Simulation summary

GGA-PBEsol run on La2Al2Te (space group R-3m, No. 166) finished: DOS near EF (about ±0.2 eV) = 0.434 states/eV per atom, shear modulus (VRH average) = 41.61 GPa, Young's modulus (Voigt–Reuss–Hill average) = 102.5 GPa, elastic stiffness coefficient c11 = 127.4 GPa, elastic stiffness coefficient c12 = 34.05 GPa, elastic stiffness coefficient c13 = 43.90 GPa
r2SCAN meta-GGA run on Heusler Ru2CrGe finished: bulk modulus B0 = 252 GPa
AM05 run on Rh2TiSn (space group I4/mmm, No. 139) finished: ΔHf = -0.76 eV atom⁻¹
r²SCAN+rVV10 with HSE06 band edges run on Ag2CdSiSe3S (space group Cm, No. 8), Al(Si) defect, at the defect's most favorable μ limit finished: ΔEf(q = 0) with the Fermi energy at the VBM = 0.80 eV, ΔEf(q = -1) with the Fermi energy at the VBM = 0.91 eV
r²SCANh run on NaCaTiTaO6 (space group Pc, No. 7) finished: computed electronic band gap = 3.85 eV
vdW-DF-C09 run on TiPtO4 (space group I4_1md, No. 109) finished: effective mass of electrons = 0.91 mₑ
r2SCAN meta-GGA run on Cs2NaAu3(CN)6 (space group P6_3/mmc, No. 194) finished: abs(CQ) for Na = 0.310 MHz, highest NQR transition frequency for Na = 0.155 MHz, η of the EFG at C = 0.00, Vzz at the N nucleus = -7.87 ×10²¹ V/m², η of the EFG at N = 0.13
r2SCAN meta-GGA run on rock-salt americium monosulfide finished: N(EF) with SOC = 0.42 per eV per atom
r2SCAN meta-GGA run on 3R-CaGe2 (space group R-3m) finished: bulk modulus B0 = 57 GPa
r2SCAN meta-GGA run on SrPdVO5 (space group P-1) finished: effective electron mass at 6° to the c direction = 6.8 mₑ, me* at 7° from [1−10] = 39 mₑ
r2SCAN meta-GGA run on Pd8As2P (space group C2/m, No. 12) finished: Vzz at the As nucleus = -3.77 ×10²¹ V/m², η of the EFG at As = 0.79, abs(CQ) for As = 28.4 MHz, highest NQR transition frequency for As = 15.6 MHz, Vzz at the P nucleus = -1.75 ×10²¹ V/m², η of the EFG at P = 0.90
HSE06+D3(BJ) run on Zr2SiAsTe2 (space group P-4m2), +0.75% biaxial strain in the (001) plane finished: frequency of the lowest Γ-point optical mode (negative values denote imaginary frequencies) = 82.94 1/cm